Simulation summary

[DFT (r2SCAN)] Ca4Ag5Au2 intermetallic in P2/m: density of states at the Fermi level = 0.35 per eV per atom